Calculated properties

## K₂C₃O₃N₃H (Cmcm, No. 63)
diffusion Monte Carlo on cohesion (with LDA's fixed nodes, against r2SCAN) results
DMC correction to the cohesive energy: -0.06 eV atom⁻¹